Computed values

Q: What does r2SCAN with HSE06 band edges give for a Mn substitutional on Zn in kesterite Ag2ZnSiSe4 (in the growth environment that most promotes this defect)?
A: The formation energy with Fermi level at valence band top (charge -1) is 2.76 eV.

Q: What does r2SCAN with HSE06 band edges give for a native O interstitial in calcium metagermanate wollastonite (P-1) (in the growth environment that most promotes this defect)?
A: The formation energy with Fermi level at valence band top (charge +2) is -0.61 eV, the formation energy with Fermi level at valence band top (charge +1) is 0.45 eV, the formation energy with Fermi level at valence band top (charge 0) is 2.11 eV, the formation energy with Fermi level at valence band top (charge -1) is 5.12 eV and the formation energy with Fermi level at valence band top (charge -2) is 7.58 eV.

Q: What does r2SCAN with HSE06 band edges give for a B substitutional on Ga in RuGa2 (Fddd) (in the growth environment that most promotes this defect)?
A: The formation energy with Fermi level at valence band top (charge 0) is 1.57 eV.

Task: estimate the r2SCAN with HSE06 band edges result for a Sn substitutional on Bi in Bi2MgO4 (C2/m) (in the growth environment that most promotes this defect).
Answer: formation energy with Fermi level at valence band top (charge 0) 1.83 eV and formation energy with Fermi level at valence band top (charge -1) 3.71 eV

Task: estimate the r2SCAN with HSE06 band edges result for Cl on O's site in LiBO2 (I-42d) (in the growth that favours it most).
Answer: formation energy with Fermi level at valence band top (charge 0) 6.43 eV and formation energy with Fermi level at valence band top (charge -1) 13.01 eV

Task: estimate the r2SCAN with HSE06 band edges result for a B vacancy in MgSi2B12 (Pnma) (4c site at fractional coordinates (0.35, 0.25, 0.35), growth optimized for forming this defect).
Answer: formation energy with Fermi level at valence band top (charge +1) 2.46 eV, formation energy with Fermi level at valence band top (charge 0) 3.37 eV, formation energy with Fermi level at valence band top (charge -1) 4.94 eV, formation energy with Fermi level at valence band top (charge -2) 7.06 eV and formation energy with Fermi level at valence band top (charge -3) 9.89 eV

Q: What does r2SCAN with HSE06 band edges give for S on O's site in Rh2O3 (Pbcn) (site 8d at 0.15 0.11 0.39, in the growth that favours it most)?
A: The formation energy with Fermi level at valence band top (charge 0) is 1.13 eV.

Q: What does r2SCAN with HSE06 band edges give for interstitial Sc in Sc11Nb3O24 (P1) (in the growth that favours it most)?
A: The formation energy with Fermi level at valence band top (charge +3) is -6.92 eV and the formation energy with Fermi level at valence band top (charge +2) is -3.54 eV.